Calculated properties

At the r2SCAN+rVV10 with HSE06 band edges level, a Ba3SnO(110)/PdS(110) Schottky contact (remark: this method failed a lab check: a barrier's change between two metals on one substrate) shows an n-type barrier height of -0.13 eV and a p-type barrier height of 1.01 eV. According to r2SCAN+rVV10 with HSE06 band edges, a NiSb(0001)/cubic ZnS(111)B Schottky contact, lattice match 4 (remark: this method failed a lab check: a barrier's change between two metals on one substrate) has an n-type barrier height of 1.06 eV and a p-type barrier height of 2.34 eV. According to r2SCAN+rVV10 with HSE06 band edges, a TiAl3(001)/ZnGa2Se4(100) Schottky contact (remark: this method failed a lab check: a barrier's change between two metals on one substrate) has an n-type barrier height of 1.18 eV and a p-type barrier height of 1.25 eV. According to r2SCAN with hybrid band edges, the Ga2Sn2O7/4H-SiC interface (remark: a learned potential made the glass; this method failed a lab check: barrier for electrons) has a conduction band offset (Ga2Sn2O7 relative to 4H-SiC) of -1.853 eV. According to r2SCAN with HSE06 band edges, the interface between Sb and GaP(001) (remark: this method failed a lab check: a barrier's change between two contacts on one III–V crystal; this method failed a lab check: a barrier's change between two nitrides or other such compounds on Si or Ge) has an n-type barrier height of 1.35 eV and a p-type barrier height of 0.887 eV. At the r2SCAN+rVV10 with HSE06 band edges level, P-3m1 ZrTe2(0001) on P21/m V2O5(001) (remark: this method failed a lab check: a barrier's change between two metals on one substrate) shows an n-type barrier height of 0.396 eV and a p-type barrier height of 2.44 eV. According to r2SCAN+rVV10 with HSE06 band edges, Cu(111) on NaCl(001) (rock salt structure) has an n-type barrier height of 3.02 eV. According to r2SCAN with HSE06 band edges, the interface between Rh and AlGaN2(0001) (remark: this method failed its lab check) has an n-type barrier height of 2.54 eV and a p-type barrier height of 1.64 eV.